First-principles data

| Formula | Space group | System | Functional | Remark | Result | experiment |
|---|---|---|---|---|---|---|
| orthorhombic LiEu3O4 | Pnma, #62 | - | r²SCAN | - | bulk resistivity times mean free path along the axis where the product is largest 139 ×10⁻¹⁶ Ω m²; spin polarization of the current 100 % | - |
| orthorhombic Sr3SiO | Pnma, #62 | - | r2SCAN and r2SCAN+rVV10 | - | maximum polar-mode LO frequency ωLO 374 cm⁻¹ | - |
| monoclinic Cu2Al2SeS3 | C2, #5 | - | r²SCAN | signs depend on the cell's orientation | piezoelectric modulus e34 -0.11 C/m²; piezoelectric modulus e36 -0.06 C/m² | - |
| tetragonal ordered Ge0.25Si0.75 | P-4m2, #115 | mobile electrons | PBEsol on HSE06 bands | - | carrier drift mobility in the a direction at 300 K 1400 cm²/Vs; drift mobility along the c axis at 300 K 3500 cm²/Vs | - |
| orthorhombic MgZr2In5 | Pbam, #55 | - | r²SCAN | - | average volume per atom 21.8 Å³ per atom | - |
| rhombohedral Nb3Ru4Ga | R-3m, #166 | - | r²SCAN | - | partial DOS of Nb 4d states at EF per eV and Nb atom 0.78; partial DOS of Ru 4d states at EF per eV and Ru atom 0.77; partial DOS of Ga 4s states at EF per eV and Ga atom 0.042; partial DOS of Ga 4p states at EF per eV and Ga atom 0.081 | - |
| orthorhombic LuGa2 | Imma, #74 | - | r²SCAN | - | superconducting pairing gap 0.069 meV; London magnetic penetration depth 51 nm; coherence length ξ 1300 nm; electronic specific heat coefficient γ including electron-phonon enhancement 4.4 mJ/(K² mol of formula units); DOS at EF summed over both spin channels 0.43 per eV per atom; intraband plasma frequency Ωp 4.7 eV | - |
| orthorhombic Mg2NbN3 | Cmc21, #36 | - | r²SCAN | - | bulk modulus B 125 GPa | - |
| AgMoBrCl6 | P1 | - | r2SCAN+rVV10 shifted to the HSE06 gap | - | n(0) 3.30; optical dielectric constant 10.9; static electronic birefringence 0.776; Δn at 589 nm 2.379; direct-transition absorption onset at α = 1 × 10⁴ cm⁻¹ 0.90 eV | - |
| K2Li2PuS4 | C2/m | - | r²SCAN | - | electron DOS effective mass 14 m₀; 300 K effective density of conduction-band states NC 1.4e+21 cm⁻³; energy difference from the first conduction band to the next with the same spin 0.04 eV; hole effective mass mp* 3.7 m₀; DOS effective mass m*_DOS (holes) 6.8 m₀; effective valence band density of states (300 K) 4.5e+20 cm⁻³ | - |
| MgY2 | Cmcm | (001) surface, 5.4 Å film | HSE06 | - | workfunction 3.24 eV | - |
| La/Ge(100) | - | - | r2SCAN with HSE06 band edges | - | φBn 0.22 eV; φBp 0.44 eV | - |
| cubic BaSrHfSnO6 | F-43m, #216 | holes | HSE06 with spin–orbit coupling | - | S at carrier concentration 1e+18 cm⁻³ and T = 300 K 729 μV K⁻¹; S at carrier concentration 1e+19 cm⁻³ and T = 300 K 531 μV K⁻¹; S at carrier concentration 1e+20 cm⁻³ and T = 300 K 335 μV K⁻¹; S at carrier concentration 1e+21 cm⁻³ and T = 300 K 152 μV K⁻¹ | - |
| monoclinic CrSb2S4Br | C2/m, #12 | - | r2SCAN+rVV10 | - | energy above the convex hull 30 meV per atom; atomization energy per atom 3.50 eV/atom; density 4.58 g/cm3; energy of formation including the spin-orbit interaction -0.601 eV/atom | - |
| 2H-YCuO2 | P63/mmc, #194 | - | r2SCANh | - | calculated bandgap energy 3.70 eV | YCuO2 (phase not stated): optical gap 3.5 eV |
| tetragonal YBiV2O8 | I-4m2, #119 | - | r²SCAN | - | E(VB) − E(VB−1) 0.59 eV | - |
| tetragonal AcMnO4 | I41/amd, #141 | - | r2SCAN with spin–orbit coupling | - | orbital moment μL of Mn for spins parallel to the c axis -0.034 μ_B; orbital contribution to the Mn magnetic moment with spins oriented along the a axis -0.029 μ_B | - |
| orthorhombic Ti5Ir6Cu | Immm, #71 | on the lattice of Ti5Co6Cu | PBEsol | - | DOS within ~0.4 eV of EF 0.673 states/eV per atom | - |
| orthorhombic In2AuSb | Amm2, #38 | - | HSE06 | doubtful: it includes the strain energy of another functional's geometry | E_form -0.09 eV/atom | - |
| tetragonal CaNb2Al4 | I4/mmm, #139 | - | r²SCAN | - | reflectance at 450 nm 46 %; reflectance at 550 nm 49 %; reflectance at 633 nm 52 %; reflectance at 650 nm 51 % | - |
| orthorhombic Mo2RhPt | Pmm2, #25 | - | PBEsol with spin–orbit coupling | - | λep 0.32; relative contribution of the three lowest phonon branches to λ 21 %; superconducting transition temperature 0.00 K; Tc^aniso 0.00 K; electronic specific heat coefficient γ including electron-phonon enhancement 6.7 mJ/(K² mol of formula units); DOS at EF summed over both spin channels 0.54 per eV per atom | - |
| K2Ni(SO4)2·6H2O | P21/c | (10-2) surface, ending in half a plane of H over half a plane of H and H | r2SCAN+U | - | E_surf 0.27 J/m^2 | - |
| HfTa2C2 | Immm | - | vdW-DF3-opt1 | - | DOS within ~0.2 eV of EF 0.304 states/eV per atom | - |
| tetragonal AgMg2InTe4 | I-42m, #121 | - | r2SCAN+rVV10 | - | pressure coefficient of the band gap dE_g/dP 72.6 meV/GPa; calculated change in band gap per unit volumetric strain -2.98 eV; calculated hydrostatic deformation potential of the lowest direct gap (dE/d ln V) -2.98 eV; bulk modulus −V(∂P/∂V) 41.1 GPa | - |
| orthorhombic La2Ga3Ge4 | Cmce, #64 | - | r²SCAN | - | reflectance at 450 nm 64 %; reflectance at 550 nm 64 %; reflectance at 633 nm 64 %; reflectance at 650 nm 64 % | - |
| rhombohedral Sr3Al2(SeO3)6 | R-3c, #167 | - | r²SCAN | - | energy above the convex hull 0.0 meV per atom; atomization energy per atom 4.63 eV/atom; density 4.26 g/cm3 | - |
| rhombohedral CuAlO2 | R-3m, #166 | no spin | r²SCAN | - | density 5.51 g/cm3; atomization energy per atom 5.30 eV/atom | CuAlO2 (rhombohedral, R-3m): density 5.104 g/cm³ (X-ray) |
| monoclinic CsTlMnBr4 | P21/m, #11 | - | r2SCAN+U+rVV10 | - | VB1–VB2 splitting in the spin channel of the VBM 0.06 eV | - |
| arsenic-antimony-selenium glass (17 at.% As, 33 at.% Sb and 50 at.% Se) | - | - | r2SCAN+rVV10 | a learned potential made the glass | density 5.175 g/cm3; elastic modulus (E) 20.955 GPa; average coordination number 2.617; mean bond length 2.613 angstrom; per-atom formation energy -0.112 eV/atom | - |
| tetragonal Sr2CoN | P4/mmm, #123 | - | r2SCAN+rVV10 | - | partial DOS of Sr 4d states at EF per eV and Sr atom 0.57; partial DOS of Co 3d states at EF per eV and Co atom 0.61; partial DOS of N 2p states at EF per eV and N atom 0.086 | - |
| cubic Zr6Sn2O | Fm-3m, #225 | - | r²SCAN | - | DOS within ~0.2 eV of EF 1.029 states/eV per atom | - |
| Na7In2IO10 | C2/m | - | r²SCAN | - | E_form -1.58 eV/atom | - |